Calculated properties

r2SCAN run on ScPtZn (space group #63) finished: rms displacement at 298 K (Zn, a) = 0.077 Å, rms displacement at 298 K (Zn, b) = 0.110 Å, rms displacement at 298 K (Zn, c) = 0.086 Å
r2SCAN run on AgAuTeS3 (space group #11) finished: rms displacement at 298 K (Te, a) = 0.122 Å, rms displacement at 298 K (Te, b) = 0.117 Å, rms displacement at 298 K (Te, c) = 0.106 Å, rms displacement at 298 K (S, a) = 0.130 Å, rms displacement at 298 K (S, b) = 0.105 Å, rms displacement at 298 K (S, c) = 0.104 Å
r2SCAN run on Ba2CaB2S6 (space group #12) finished: rms displacement at 298 K (B, a) = 0.096 Å, rms displacement at 298 K (B, b) = 0.101 Å, rms displacement at 298 K (B, c) = 0.110 Å, rms displacement at 298 K (S, a) = 0.111 Å, rms displacement at 298 K (S, b) = 0.116 Å, rms displacement at 298 K (S, c) = 0.143 Å
r2SCAN run on Ba3InCl3F6 (space group #176) finished: rms displacement at 298 K (Ba, c) = 0.095 Å, rms displacement at 298 K (Ba, perpendicular to c) = 0.101 Å, rms displacement at 298 K (In, c) = 0.081 Å, rms displacement at 298 K (In, perpendicular to c) = 0.097 Å, rms displacement at 298 K (Cl, c) = 0.107 Å, rms displacement at 298 K (Cl, perpendicular to c) = 0.148 Å
r2SCAN run on Cd2SnGeP4 (space group #82) finished: rms displacement at 298 K (Cd, c) = 0.118 Å, rms displacement at 298 K (Cd, perpendicular to c) = 0.114 Å, rms displacement at 298 K (Sn, c) = 0.090 Å, rms displacement at 298 K (Sn, perpendicular to c) = 0.093 Å, rms displacement at 298 K (Ge, c) = 0.086 Å, rms displacement at 298 K (Ge, perpendicular to c) = 0.089 Å
r2SCAN run on Al(TeO3)F (space group #14) finished: rms displacement at 298 K (Al, a) = 0.075 Å, rms displacement at 298 K (Al, b) = 0.066 Å, rms displacement at 298 K (Al, c) = 0.065 Å, rms displacement at 298 K (Te, a) = 0.066 Å, rms displacement at 298 K (Te, b) = 0.071 Å, rms displacement at 298 K (Te, c) = 0.061 Å
r2SCAN+U run on PbCrO(BO3) (space group #62) finished: rms displacement at 298 K (Pb, a) = 0.088 Å, rms displacement at 298 K (Pb, b) = 0.090 Å, rms displacement at 298 K (Pb, c) = 0.073 Å, rms displacement at 298 K (Cr, a) = 0.072 Å, rms displacement at 298 K (Cr, b) = 0.054 Å, rms displacement at 298 K (Cr, c) = 0.064 Å